Simulation summary

At the DFT (r2SCAN) level, PdPt5Si3 (space group Amm2) shows a density of states within about 0.2 eV of the Fermi level of 0.205 states/eV per atom.
According to r2SCAN+rVV10, SrNi4P2 (space group Cmmm) has a density of states within about 0.2 eV of the Fermi level of 0.805 states/eV per atom.